Within DFT (r2SCAN), Ca6Rh2Pt (Immm, orthorhombic) is found to have a resistivity–mean free path product along the worst axis of 30.2 ×10⁻¹⁶ Ω m². Ti5Ga2Sb2 (Cmce) was studied in DFT (r2SCAN), where its resistivity–mean free path product along the worst axis equals 36.2 ×10⁻¹⁶ Ω m². Sc3Te2Se (C2/m) was studied in DFT (r2SCAN), where its resistivity–mean free path product along the worst axis equals 71.3 ×10⁻¹⁶ Ω m². Within DFT (r2SCAN), Cu11Ga3 (Amm2, orthorhombic) is found to have a resistivity–mean free path product along the worst axis of 12.1 ×10⁻¹⁶ Ω m². Within DFT (r2SCAN), Hf2NiP2 (P63/mmc, hexagonal) is found to have a resistivity–mean free path product along the worst axis of 44.9 ×10⁻¹⁶ Ω m². Within DFT (r2SCAN), CaRh2Ga5 (Immm) is found to have a resistivity–mean free path product along the worst axis of 21.0 ×10⁻¹⁶ Ω m². Within DFT (r2SCAN), Ca2NiB10 (Pbam) is found to have a resistivity–mean free path product along the worst axis of 137 ×10⁻¹⁶ Ω m². Within DFT (r2SCAN), Mg5NiAg6 (Immm, orthorhombic) is found to have a resistivity–mean free path product along the worst axis of 12.1 ×10⁻¹⁶ Ω m². Within DFT (r2SCAN), Hf2Ni9Ge (P4/mmm, tetragonal) is found to have a resistivity–mean free path product along the worst axis of 85.3 ×10⁻¹⁶ Ω m². Zr12Al3Sb (Pmmm, orthorhombic) was studied in DFT (r2SCAN), where its resistivity–mean free path product along the worst axis equals 19.7 ×10⁻¹⁶ Ω m² and its spin polarisation of the current equals 18 %. Within DFT (r2SCAN), EuNi2P2 (I4/mmm, tetragonal) is found to have a resistivity–mean free path product along the worst axis of 16.7 ×10⁻¹⁶ Ω m². Within DFT (r2SCAN), MgMnRh2C (P4/mmm, tetragonal) is found to have a resistivity–mean free path product along the worst axis of 38.1 ×10⁻¹⁶ Ω m².